## tetragonal TaTiMo₃ [I4mm, tetragonal]
DFT (PBEsol) results
volume of the conventional unit cell (Z = 2): 157.2 Å³
volume per atom: 15.72 Å³

## monoclinic Ti₄Pd₃Au [Pm, monoclinic]
r2SCAN meta-GGA results
volume of the conventional unit cell (8 atoms): 127.0 Å³
volume per atom: 15.87 Å³

## tetragonal BaPaPO₂ [P4mm, tetragonal]
r2SCAN meta-GGA results
volume of the conventional unit cell: 107.8 Å³
number of formula units Z: 1

## ThCoAs [P-3m1]
r2SCAN meta-GGA results
volume of the conventional unit cell (6 atoms): 116.4 Å³
volume per atom: 19.40 Å³

## D0a Cu₃Al
r²SCAN+rVV10 results
volume of the conventional unit cell (Z = 2): 95.36 Å³
volume per atom: 11.92 Å³

## triclinic Ni₈AlB₁₅O₃₂ [P1, triclinic]
r²SCAN+U results
volume of the conventional unit cell: 438.5 Å³
number of formula units Z: 1
volume per atom: 7.830 Å³

## tetragonal perovskite BTO
DFT (PBE) results
volume of the conventional unit cell: 67.14 Å³
number of atoms in the cell: 5

## trigonal In₇Zn₂ [P3̄1m, trigonal]
MS-PBEl results
volume of the conventional unit cell (Z = 1): 214.3 Å³

## orthorhombic Fe₄WTeO₁₂ [Cmmm, orthorhombic]
PET-OMat-S (machine-learned potential) results
volume of the conventional unit cell (Z = 2): 404.3 Å³

## HfTiSi2 [Cmmm]
DFT (PBE) results
volume of the conventional unit cell: 129.3 Å³
number of atoms in the cell: 8

## orthorhombic NaH₂N [Pmmn, orthorhombic]
r2SCAN meta-GGA results
volume of the conventional unit cell (Z = 2): 75.35 Å³

## ZnN6 [C2]
HSE06 hybrid DFT results
volume of the conventional unit cell (Z = 4): 417.2 Å³